## Sb3O7 [Imma]
DFT-r2SCAN results
free-carrier plasma frequency: 1.85 eV
vF,rms: 5.69 ×10⁵ m/s
interconnect figure of merit ρλ: 84.9 ×10⁻¹⁶ Ω m²
lowest Drude plasma frequency: 0.12 eV
largest principal plasma frequency: 3.13 eV
resistivity × MFP along the best axis: 30.2 ×10⁻¹⁶ Ω m²

## Al3GaY2 [Pmm2, orthorhombic]
DFT-r2SCAN results
V/N: 20.8 Å³/atom

## Sn4CuAu3 [P-3m1, trigonal], substitutional Bi impurity at the Sn site (site 1 of 4), 1 in 24
SG4 results
remark: doubtful: it includes the strain energy of another functional's geometry
substitutional energy: 0.43 eV

## VTiN2 [P4/mmm, tetragonal], at 300 K
DFT-r2SCAN results
remark: metallic, and in good metals electrons carry most of the heat; the lattice part leaves out scattering by electrons, so may be too high
κ_lat (a axis): 35 W m-1 K-1
lattice thermal conductivity along [010]: 35 W m-1 K-1
phonon thermal conductivity parallel to c: 38 W m-1 K-1

## In4Pd2Y5 [Pbam, orthorhombic]
r²SCAN, with independent particles results
film k at 193 nm: 2.00
thin-film refractive index (n) at λ = 193 nm: 1.12
thickness giving an optical density (OD) of 3 at a wavelength of 193 nm: 56 nm

## Ag4Pd2Ca [I4/mmm, tetragonal]
DFT-PBEsol results
minimum optical phonon frequency ω_min at the Γ point (imaginary modes negative): 65.62 1/cm
phonon-limited in-plane resistivity ρab at 300 K: 6.156 micro-ohm cm
phonon-induced electrical resistivity in the c direction at 300 K: 9.887 micro-ohm cm
λe-ph: 0.146
electron MFP at 300 K: 22.80 nm

## NaKSe6At2 [R3, rhombohedral]
PET-MAD-S 1.6 (machine-learned potential) results
remark: without LO-TO splitting
highest phonon wavenumber at q = 0 (without LO–TO splitting): 267 1/cm

## Cr2Ag2GeS6 [C2/m, monoclinic]
DFT-HSE06 results
computed minimum vertical gap between the valence and conduction bands: 2.28 eV